Calculated properties

At the r²SCAN level, IrPd2Y8 (C2/m, monoclinic) shows a hull distance of 54 meV/atom, a cohesive energy of the solid of 4.90 eV/atom, a density of states at the Fermi energy of 0.88 per eV per atom, an unenhanced Sommerfeld coefficient γ of 22.8 mJ/(mol K²), a crystallographic density Dx of 6.43 g/cm^3 and a formation energy E_f calculated with spin–orbit coupling (SOC) of -0.509 eV/atom. According to r²SCAN, KMo2N4Rb (I-4, tetragonal) has a hull distance of 42 meV/atom, a cohesive energy of the solid of 4.54 eV/atom, a density of states at the Fermi energy of 0.41 per eV per atom, an unenhanced Sommerfeld coefficient γ of 7.68 mJ/(mol K²) and a crystallographic density Dx of 4.16 g/cm^3. At the r²SCAN level, Ag7Al5Y (Imm2, orthorhombic) shows a hull distance of 0.0 meV/atom, a cohesive energy of the solid of 3.45 eV/atom, a density of states at the Fermi energy of 0.31 per eV per atom, an unenhanced Sommerfeld coefficient γ of 9.6 mJ/(mol K²) and a crystallographic density Dx of 7.18 g/cm^3. At the r²SCAN level, InPd5Se (P4/mmm, tetragonal) shows a hull distance of 1 meV/atom, a cohesive energy of the solid of 4.04 eV/atom, a density of states at the Fermi energy of 0.46 per eV per atom, an unenhanced Sommerfeld coefficient γ of 7.56 mJ/(mol K²) and a crystallographic density Dx of 10.41 g/cm^3. At the r²SCAN level, ZrTiB4 (Immm) shows a hull distance of 49 meV/atom, a cohesive energy of the solid of 6.90 eV/atom, a density of states at the Fermi energy of 0.11 per eV per atom, an unenhanced Sommerfeld coefficient γ of 1.50 mJ/(mol K²) and a crystallographic density Dx of 5.33 g/cm^3. At the r²SCAN level, Ta4Cr3Mn (P4/mmm) shows a hull distance of 64 meV/atom, a cohesive energy of the solid of 5.66 eV/atom, a density of states at the Fermi energy of 0.66 per eV per atom, an unenhanced Sommerfeld coefficient γ of 12.40 mJ/(mol K²), a crystallographic density Dx of 13.24 g/cm^3 and a formation energy E_f calculated with spin–orbit coupling (SOC) of 0.013 eV/atom. At the r²SCAN level, HfMoNb (Amm2, orthorhombic) shows a hull distance of 25 meV/atom, a cohesive energy of the solid of 6.21 eV/atom, a density of states at the Fermi energy of 0.90 per eV per atom, an unenhanced Sommerfeld coefficient γ of 6.36 mJ/(mol K²), a crystallographic density Dx of 10.82 g/cm^3 and a formation energy E_f calculated with spin–orbit coupling (SOC) of -0.073 eV/atom. According to r²SCAN, CoFeNi2 (P4/mmm, tetragonal) has a hull distance of 23 meV/atom, a cohesive energy of the solid of 4.78 eV/atom, a density of states at the Fermi energy of 0.59 per eV per atom, an unenhanced Sommerfeld coefficient γ of 5.56 mJ/(mol K²) and a crystallographic density Dx of 8.87 g/cm^3. According to r²SCAN, BaCa2Sr (Cmcm, orthorhombic) has a hull distance of 0.0 meV/atom, a cohesive energy of the solid of 2.01 eV/atom, a density of states at the Fermi energy of 0.62 per eV per atom, an unenhanced Sommerfeld coefficient γ of 5.88 mJ/(mol K²) and a crystallographic density Dx of 2.44 g/cm^3. According to r²SCAN, Al12GaMg16 (R3m, rhombohedral) has a hull distance of 20 meV/atom, a cohesive energy of the solid of 2.54 eV/atom, a density of states at the Fermi energy of 0.35 per eV per atom, an unenhanced Sommerfeld coefficient γ of 23.8 mJ/(mol K²) and a crystallographic density Dx of 2.29 g/cm^3. According to r²SCAN, Au2Sn2Sr (P21/m, monoclinic) has a hull distance of 0.0 meV/atom, a cohesive energy of the solid of 3.62 eV/atom, a density of states at the Fermi energy of 0.39 per eV per atom, an unenhanced Sommerfeld coefficient γ of 4.60 mJ/(mol K²), a crystallographic density Dx of 9.48 g/cm^3 and a formation energy E_f calculated with spin–orbit coupling (SOC) of -0.598 eV/atom. According to r²SCAN, Ga3V7 (C2/m, monoclinic) has a hull distance of 21 meV/atom, a cohesive energy of the solid of 4.38 eV/atom, a density of states at the Fermi energy of 0.55 per eV per atom, an unenhanced Sommerfeld coefficient γ of 12.9 mJ/(mol K²) and a crystallographic density Dx of 6.72 g/cm^3.